## YInGaAlP4 [Pm]
optPBE-vdW results
unit cell volume (Z = 1): 198.7 Å³

## AuSbS [Pca21]
r2SCAN+D4 results
unit cell volume: 293.6 Å³
number of atoms in the cell: 12
volume per atom: 24.47 Å³